Calculated properties

[DFT-r2SCAN] AgC4K3N4S4 (space group P21/c, #14): unit cell volume (64 atoms) = 1402 Å³
[r2SCAN+rVV10] Sc7Hg2Te2 (scandium mercury telluride) (space group Imm2, #44): unit cell volume (Z = 2) = 518.5 Å³